Computed values

r2SCAN+rVV10 run on AsSe9 glass (remark: a learned potential made the glass; this method failed its lab check; its conductivities tend to be low) finished: AF thermal conductivity at 600 K = 0.138 W/(m K)
r²SCAN run on rhombohedral BaPtCuGa in R3m, no. 160 finished: ε″ (interband, 3 eV) = 5.0, ε″ (interband, 5 eV) = 4.4
r2SCAN+rVV10 with HSE06 band edges run on rhombohedral Bi(01-12) on an orthorhombic ZnSiN2(010) substrate (remark: this method failed a lab check: a barrier's change between two metals on one substrate) finished: electron injection barrier = 2.37 eV, hole injection barrier = 2.51 eV
r2SCAN+U+rVV10 run on monoclinic Al2TiI4Br4 in C2/m, no. 12 finished: m* of holes at 11° from the a-axis = 13 m₀, hole effective mass mh* at 11° from the (001) normal = 31 m₀, b-axis hole mass mh,b = 36 m₀